DFT results

| Formula | Space group | Theory | Top of the phonon spectrum by r2SCAN [cm⁻¹] | Vibrational entropy at 298 K by r2SCAN [J/(mol K)] | Most imaginary phonon (negative, or 0 if there is none) by r2SCAN [cm⁻¹] | Root-mean-square displacement of Te along one axis at 0 K by r2SCAN [Å] | Mean frequency of Te's vibrations by r2SCAN [cm⁻¹] | Mean force constant of Te by r2SCAN [N/m] |
|---|---|---|---|---|---|---|---|---|
| Ca3MgTe4 | Cmmm | r2SCAN+rVV10, harmonic | 241 | 322.4 | 0 | 0.0406 | 92 | 74 |